First-principles data

We ran r²SCAN on La3Mg3Pt2Cu (P-62m) and found that its SC gap is 0.090 meV, its London length λL is 69 nm, its coherence length in the superconducting state is 640 nm, its renormalized Sommerfeld coefficient γ0(1 + λep) is 21 mJ/(K² mol of formula units), its sum of the spin-up and spin-down DOS at the Fermi energy is 0.67 per eV per atom and its plasma frequency ωp is 3.5 eV. When A15 Mo3Ge is calculated with r²SCAN, the SC gap is 0.19 meV, the relative spread of SC gap values is 37 %, the London length λL is 41 nm, the coherence length in the superconducting state is 480 nm, the renormalized Sommerfeld coefficient γ0(1 + λep) is 6.6 mJ/(K² mol of formula units) and the sum of the spin-up and spin-down DOS at the Fermi energy is 0.48 per eV per atom. We ran r²SCAN on tetradymite-type Hf2PTe2 (R-3m) and found that its SC gap is 0.024 meV, its London length λL is 62 nm, its coherence length in the superconducting state is 4400 nm, its renormalized Sommerfeld coefficient γ0(1 + λep) is 4.7 mJ/(K² mol of formula units), its sum of the spin-up and spin-down DOS at the Fermi energy is 0.29 per eV per atom and its plasma frequency ωp is 3.8 eV. We ran PBEsol+SOC on La2NiPt3Si4 (P-4m2, tetragonal) and found that its SC gap is 0.55 meV, its relative spread of SC gap values is 68 %, its London length λL is 66 nm, its coherence length in the superconducting state is 91 nm, its renormalized Sommerfeld coefficient γ0(1 + λep) is 25 mJ/(K² mol of formula units) and its sum of the spin-up and spin-down DOS at the Fermi energy is 0.62 per eV per atom. When Ti5Ge3N (P63/mcm, hexagonal) is calculated with r²SCAN, the SC gap is 0.036 meV, the London length λL is 92 nm, the coherence length in the superconducting state is 1100 nm, the renormalized Sommerfeld coefficient γ0(1 + λep) is 15 mJ/(K² mol of formula units), the sum of the spin-up and spin-down DOS at the Fermi energy is 0.50 per eV per atom and the plasma frequency ωp is 2.5 eV. When C15 ThMg2 is calculated with PBEsol+SOC, the SC gap is 0.071 meV, the London length λL is 73 nm, the coherence length in the superconducting state is 730 nm, the renormalized Sommerfeld coefficient γ0(1 + λep) is 8.0 mJ/(K² mol of formula units), the sum of the spin-up and spin-down DOS at the Fermi energy is 0.77 per eV per atom and the plasma frequency ωp is 3.3 eV.